With EAM (force field), we obtain for Al$_3$Cu$_3$Ni$_2$ (C2/m, monoclinic) a unit-cell volume of 214.5 Å³, a number of atoms in the cell of 16 and a volume per atom of 13.41 Å³.

With MACE-MPA-0 (machine-learned potential), we obtain for Zn$_2$PdAu (Fm$\bar{3}$m, cubic) a unit-cell volume (Z = 4) of 244.2 Å³ and a volume per atom of 15.26 Å³.

Calculations on Al2B5N4P3 (Imm2) with DFT-r2SCAN yield a unit-cell volume of 268.7 Å³ and a number of formula units Z of 2.

With r2SCAN+rVV10, we obtain for InSc$_2$CuS$_4$ (Pmma, orthorhombic) a unit-cell volume (Z = 4) of 640.3 Å³.